Calculated properties

At the r2SCAN+rVV10 level, Y4BiPSe2 in P2/m shows a Drude plasma frequency of 3.92 eV, a root mean square (RMS) electron velocity on the Fermi surface of 6.28 ×10⁵ m/s, a ρλ of 20.9 ×10⁻¹⁶ Ω m², a minimum plasma energy ħω_p of 3.28 eV, a maximum Drude plasma frequency of 4.31 eV and a best-axis ρλ of 17.6 ×10⁻¹⁶ Ω m².